DFT results

VNiP [F-43m, cubic] was studied in DFT (PBE) (remark: another spin order may be lower), where its net moment equals 1.78 μB/formula unit.